Calculated properties

Calculations on LiBe2AlS4 (P21/c) with r²SCAN yield a lattice thermal conductivity κ$_{a}$ at 300 K from r2SCAN BTE calculations of 20.48 W m⁻¹ K⁻¹, a lattice thermal cond. κ$_{latt}$ ∥ b (T = 300 K, r2SCAN, Boltzmann eq.) of 13.38 W m⁻¹ K⁻¹, a lattice contribution to the c-axis thermal conductivity at 300 K from Boltzmann transport theory at the r2SCAN level of 18.77 W m⁻¹ K⁻¹, a κ-weighted median phonon MFP (r2SCAN, BTE, 300 K) of 144.0 nm, a mean κ$_{lat}$ at 300 K with no phonon–isotope scattering (r2SCAN phonon BTE) of 17.74 W m⁻¹ K⁻¹ and a four-phonon contribution to the total scattering rate of heat-carrying phonons at 300 K (BTE, r2SCAN) of 6.4 %.

Calculations on Cu2Al2TeS3 (C2) with r²SCAN yield a lattice thermal conductivity κ$_{a}$ at 300 K from r2SCAN BTE calculations of 6.34 W m⁻¹ K⁻¹, a lattice thermal cond. κ$_{latt}$ ∥ b (T = 300 K, r2SCAN, Boltzmann eq.) of 4.99 W m⁻¹ K⁻¹, a lattice contribution to the c-axis thermal conductivity at 300 K from Boltzmann transport theory at the r2SCAN level of 5.93 W m⁻¹ K⁻¹, a κ-weighted median phonon MFP (r2SCAN, BTE, 300 K) of 167.7 nm, a mean κ$_{lat}$ at 300 K with no phonon–isotope scattering (r2SCAN phonon BTE) of 5.79 W m⁻¹ K⁻¹ and a four-phonon contribution to the total scattering rate of heat-carrying phonons at 300 K (BTE, r2SCAN) of 12.9 %.

With r²SCAN, we obtain for TiTlSbO$_{6}$ (P312) a lattice thermal conductivity κ$_{a}$ at 300 K from r2SCAN BTE calculations of 6.66 W m⁻¹ K⁻¹, a lattice thermal cond. κ$_{latt}$ ∥ b (T = 300 K, r2SCAN, Boltzmann eq.) of 6.66 W m⁻¹ K⁻¹, a lattice contribution to the c-axis thermal conductivity at 300 K from Boltzmann transport theory at the r2SCAN level of 6.04 W m⁻¹ K⁻¹, a κ-weighted median phonon MFP (r2SCAN, BTE, 300 K) of 35.5 nm, a mean κ$_{lat}$ at 300 K with no phonon–isotope scattering (r2SCAN phonon BTE) of 6.47 W m⁻¹ K⁻¹ and a four-phonon contribution to the total scattering rate of heat-carrying phonons at 300 K (BTE, r2SCAN) of 5.7 %.

Calculations on MgGeTeO$_{6}$ (P$\bar{3}$1c) with r²SCAN yield a lattice thermal conductivity κ$_{a}$ at 300 K from r2SCAN BTE calculations of 14.66 W m⁻¹ K⁻¹, a lattice thermal cond. κ$_{latt}$ ∥ b (T = 300 K, r2SCAN, Boltzmann eq.) of 14.66 W m⁻¹ K⁻¹, a lattice contribution to the c-axis thermal conductivity at 300 K from Boltzmann transport theory at the r2SCAN level of 6.33 W m⁻¹ K⁻¹, a κ-weighted median phonon MFP (r2SCAN, BTE, 300 K) of 44.4 nm, a mean κ$_{lat}$ at 300 K with no phonon–isotope scattering (r2SCAN phonon BTE) of 12.29 W m⁻¹ K⁻¹ and a four-phonon contribution to the total scattering rate of heat-carrying phonons at 300 K (BTE, r2SCAN) of 3.7 %.

Calculations on defect chalcopyrite Ga$_{2}$CdTe$_{4}$ with r²SCAN yield a lattice thermal conductivity κ$_{a}$ at 300 K from r2SCAN BTE calculations of 3.38 W m⁻¹ K⁻¹, a lattice thermal cond. κ$_{latt}$ ∥ b (T = 300 K, r2SCAN, Boltzmann eq.) of 3.38 W m⁻¹ K⁻¹, a lattice contribution to the c-axis thermal conductivity at 300 K from Boltzmann transport theory at the r2SCAN level of 4.04 W m⁻¹ K⁻¹, a κ-weighted median phonon MFP (r2SCAN, BTE, 300 K) of 92.2 nm, a mean κ$_{lat}$ at 300 K with no phonon–isotope scattering (r2SCAN phonon BTE) of 3.66 W m⁻¹ K⁻¹ and a four-phonon contribution to the total scattering rate of heat-carrying phonons at 300 K (BTE, r2SCAN) of 9.7 %.

With r²SCAN, we obtain for CuBe2GaSe4 (I-42m) a lattice thermal conductivity κ$_{a}$ at 300 K from r2SCAN BTE calculations of 17.82 W m⁻¹ K⁻¹, a lattice thermal cond. κ$_{latt}$ ∥ b (T = 300 K, r2SCAN, Boltzmann eq.) of 17.82 W m⁻¹ K⁻¹, a lattice contribution to the c-axis thermal conductivity at 300 K from Boltzmann transport theory at the r2SCAN level of 15.25 W m⁻¹ K⁻¹, a κ-weighted median phonon MFP (r2SCAN, BTE, 300 K) of 177.7 nm, a mean κ$_{lat}$ at 300 K with no phonon–isotope scattering (r2SCAN phonon BTE) of 17.69 W m⁻¹ K⁻¹ and a four-phonon contribution to the total scattering rate of heat-carrying phonons at 300 K (BTE, r2SCAN) of 9.3 %.

Calculations on Na2Se2 (P63/mmc) with r²SCAN yield a lattice thermal conductivity κ$_{a}$ at 300 K from r2SCAN BTE calculations of 1.38 W m⁻¹ K⁻¹, a lattice thermal cond. κ$_{latt}$ ∥ b (T = 300 K, r2SCAN, Boltzmann eq.) of 1.38 W m⁻¹ K⁻¹, a lattice contribution to the c-axis thermal conductivity at 300 K from Boltzmann transport theory at the r2SCAN level of 0.96 W m⁻¹ K⁻¹, a κ-weighted median phonon MFP (r2SCAN, BTE, 300 K) of 8.2 nm, a mean κ$_{lat}$ at 300 K with no phonon–isotope scattering (r2SCAN phonon BTE) of 1.25 W m⁻¹ K⁻¹ and a four-phonon contribution to the total scattering rate of heat-carrying phonons at 300 K (BTE, r2SCAN) of 13.8 %.

With r²SCAN, we obtain for yttrium scandium nitride (YSc$_{2}$N$_{3}$) (P$\bar{3}$m1) a lattice thermal conductivity κ$_{a}$ at 300 K from r2SCAN BTE calculations of 16.39 W m⁻¹ K⁻¹, a lattice thermal cond. κ$_{latt}$ ∥ b (T = 300 K, r2SCAN, Boltzmann eq.) of 16.39 W m⁻¹ K⁻¹, a lattice contribution to the c-axis thermal conductivity at 300 K from Boltzmann transport theory at the r2SCAN level of 14.87 W m⁻¹ K⁻¹, a κ-weighted median phonon MFP (r2SCAN, BTE, 300 K) of 39.8 nm, a mean κ$_{lat}$ at 300 K with no phonon–isotope scattering (r2SCAN phonon BTE) of 15.89 W m⁻¹ K⁻¹ and a four-phonon contribution to the total scattering rate of heat-carrying phonons at 300 K (BTE, r2SCAN) of 5.5 %.